Calculated properties

| Compound | Space group | Method | Result |
|---|---|---|---|
| hexagonal NiTaP$_{2}$ | P6$_{3}$/mmc, No. 194 | HSE06 | softest optical mode frequency at q = 0 (negative if unstable) 95.90 1/cm |
| L21 Pd$_{2}$TiSn | - | r2SCAN | formation energy per atom -0.61 eV per atom |